First-principles data

When La2CoNiO6 (R-3) is calculated with r²SCAN, the heat of formation is -2.53 eV/atom.
We ran r²SCAN on the (110) surface plane of tetragonal LiWAsO6 (P42nm, No. 102) and found that its surface ionization potential (IP) is 8.20 eV.